First-principles data

## GeMoO<sub>4</sub> [#2], (110) facet
r²SCAN results
valence band maximum below the vacuum level: 6.16 eV

## Sc4Ir2Cu [R-3m]
r²SCAN results
imaginary part of the interband dielectric function at 0.5 eV: 32
imaginary part of the interband dielectric function at 0.75 eV: 26
imaginary part of the interband dielectric function at 1 eV: 16
imaginary part of the interband dielectric function at 1.25 eV: 20
imaginary part of the interband dielectric function at 1.5 eV: 20
imaginary part of the interband dielectric function at 2 eV: 16

## CaLaSn<sub>4</sub> [#63]
r²SCAN results
Ca 3d PDOS at E<sub>F</sub> (states/eV/Ca atom): 0.40
La 5d PDOS at E<sub>F</sub> (states/eV/La atom): 0.39
La 4f PDOS at E<sub>F</sub> (states/eV/La atom): 0.18
Sn 5s PDOS at E<sub>F</sub> (states/eV/Sn atom): 0.071
Sn 5p PDOS at E<sub>F</sub> (states/eV/Sn atom): 0.41

## MgZr3 [Fmmm]
GGA-PBEsol results
average volume per atom: 21.6 Å³ per atom

## Na<sub>2</sub>LiCuO<sub>2</sub> [#136]
r²SCAN results
r2SCAN-calculated gap in the absence of spin-orbit effects: 2.49 eV

## Sc<sub>6</sub>Mg<sub>5</sub>Sb [#65]
r²SCAN results
average Sc Bader charge: 0.95 e
average Sb Bader charge: -2.45 e

## Ca2LaNbO6 [R3], Mg on La's site, in the growth that favours it most
r2SCAN with HSE06 band edges results
remark: further charges may be stable
formation energy E<sub>f</sub> of the defect with charge 0 for a Fermi level at the top of the valence band: 1.68 eV
formation energy E<sub>f</sub> of the defect with charge -1 for a Fermi level at the top of the valence band: 2.89 eV

## C<sub>10</sub>H<sub>10</sub>N<sub>2</sub>NiS<sub>8</sub> [#14]
r2SCAN with spin–orbit coupling results
r²SCAN energy gap with spin-orbit interaction: 0.18 eV

## amorphous Si<sub>0.94</sub>Zr<sub>0.06</sub>O<sub>1.26</sub>N<sub>0.49</sub>
r2SCAN+rVV10 results
remark: a learned potential made the glass
mass per unit volume: 2.689 g/cc
elastic modulus (E): 108.745 GPa
average cation coordination: 4.045
mean bond distance: 1.693 Å
ΔE<sub>f</sub>: -2.369 eV per atom

## Y2FeAl4Ge2 [I4/mmm]
r²SCAN results
4s-projected electron count per Ge site in the occupied bands: 1.3
normalized first moment of the occupied Ge 4s projected density of states about E<sub>F</sub>: -8.69 eV
4p-projected electron count per Ge site in the occupied bands: 3.0
normalized first moment of the occupied Ge 4p projected density of states about E<sub>F</sub>: -2.79 eV

## La2Ni4CuB4 [C2/m]
r²SCAN results
second-order elastic constant C<sub>11</sub>: 282 GPa
second-order elastic constant C<sub>12</sub>: 107 GPa
second-order elastic constant C<sub>13</sub>: 76.8 GPa
second-order elastic constant C<sub>22</sub>: 204 GPa
second-order elastic constant C<sub>23</sub>: 92.8 GPa
second-order elastic constant C<sub>33</sub>: 221 GPa

## Cr<sub>3</sub>PtP<sub>4</sub> [#6]
r²SCAN results
Cr 3d PDOS at E<sub>F</sub> (states/eV/Cr atom): 0.67
Pt 5d PDOS at E<sub>F</sub> (states/eV/Pt atom): 0.32
P 3p PDOS at E<sub>F</sub> (states/eV/P atom): 0.16

## Mg<sub>2</sub>ZrRh<sub>2</sub> [#65]
r²SCAN results
imaginary part of the interband dielectric function at 0.5 eV: 66
imaginary part of the interband dielectric function at 0.75 eV: 39
imaginary part of the interband dielectric function at 1 eV: 35
imaginary part of the interband dielectric function at 1.25 eV: 34
imaginary part of the interband dielectric function at 1.5 eV: 25
imaginary part of the interband dielectric function at 2 eV: 14

## LaFeB [#129]
r2SCAN+rVV10 results
La 5d PDOS at E<sub>F</sub> (states/eV/La atom): 0.44
La 4f PDOS at E<sub>F</sub> (states/eV/La atom): 0.045
Fe 3d PDOS at E<sub>F</sub> (states/eV/Fe atom): 0.32
B 2p PDOS at E<sub>F</sub> (states/eV/B atom): 0.097

## C<sub>42</sub>H<sub>30</sub>N<sub>2</sub>O<sub>2</sub> [#2]
r2SCAN+rVV10 results
2p-projected electron count per C site in the occupied bands: 2.8
normalized first moment of the occupied C 2p projected density of states about the VBM: -4.39 eV
1s-projected electron count per H site in the occupied bands: 0.7
normalized first moment of the occupied H 1s projected density of states about the VBM: -5.56 eV
2p-projected electron count per O site in the occupied bands: 4.7
normalized first moment of the occupied O 2p projected density of states about the VBM: -3.78 eV

## NdSiBr [#164]
Boltzmann equation in r2SCAN+rVV10 results
remark: relaxed again to a c axis 7% shorter than its try's
relative coherence contribution to the lattice thermal conductivity at room temperature (BTE, r2SCAN): 1.19 %
mean phonon Γ/ω (r2SCAN, 300 K): 1.3 %